First-principles data

crystal	space group	system	functional	result
tetragonal Nb2FeRu5B2	P4/mbm, #127	99Ru Mössbauer resonance	r2SCAN	average isomer shift relative to Ru metal -0.12 mm/s
tetragonal SrB2S4	I4/m, #87	-	r2SCAN	V_zz at the Sr nucleus 10.7 ×10²¹ V/m²; (V_xx − V_yy)/V_zz at the Sr site 0.00; Sr quadrupolar coupling magnitude 79.1 MHz; highest-frequency Sr NQR line 13.2 MHz; V_zz at the B nucleus -0.022 ×10²¹ V/m²; (V_xx − V_yy)/V_zz at the B site 0.00